First-principles data

monoclinic IrNdPbLiO6 in P2_1, #4, transition: Néel by r²SCAN linear response, Monte Carlo => Néel temperature by linear response 157 K